DFT results

Within DFT (r2SCAN), tetragonal Ga2AgLiS4 (I-42m) (ε_biax = +2.4% in the (001) plane, all other strains zero) is found to have a strain energy per atom of 9.784 meV/atom and an avg. in-plane stress (+ = tension) of 3.000 GPa.